formula & space group & theory & result \\
\hline
rhombohedral Ge₃Si₃C₂ & R3m & DFT-LDA & volume of the conventional unit cell (hexagonal axes) 365.9 Å³; number of formula units Z 3 \\
cubic SrCaHfTiO₆ & F4̄3m & PET-OMat-S (machine-learned potential) & volume of the conventional unit cell (40 atoms) 518.5 Å³ \\
tetragonal AlPb & P4/mmm & DFT (PBEsol) & volume of the conventional unit cell 48.26 Å³; number of formula units Z 1 \\
monoclinic BiNbO₄ & P2/c & DFT (PBEsol) & volume of the conventional unit cell 156.6 Å³; number of formula units Z 2 \\
Cr3Si-type V₃Pt & - & DFT (PBEsol) & volume of the conventional unit cell (Z = 2) 107.4 Å³; volume per atom 13.43 Å³ \\
trigonal RbCd(SO₄)₂ & P3̄ & r2SCAN meta-GGA & volume of the conventional unit cell 183.8 Å³; number of formula units Z 1 \\
trigonal BaMg₂Bi₂ & P3̄m1 & r2SCAN meta-GGA & volume of the conventional unit cell (Z = 1) 171.6 Å³ \\
Ta2MnIn & P4/mmm & DFT (PBEsol) & volume of the conventional unit cell 66.46 Å³; number of formula units Z 1 \\
tetragonal LaCrRh₆ & P4/mmm & MS0 & volume of the conventional unit cell (8 atoms) 120.3 Å³ \\
monoclinic NaMg₄LaBi₄ & P2/m & DFT (PBEsol) & volume of the conventional unit cell (Z = 1) 300.7 Å³; volume per atom 30.07 Å³ \\
tetragonal ScCoNiSi₂ & P4/nmm & r2SCAN meta-GGA & volume of the conventional unit cell 135.4 Å³; number of formula units Z 2; volume per atom 13.54 Å³ \\
tetragonal WCo₃Si₅ & I4̄m2 & GFN1-xTB (tight binding) & volume of the conventional unit cell 259.0 Å³; number of formula units Z 2; volume per atom 14.39 Å³ \\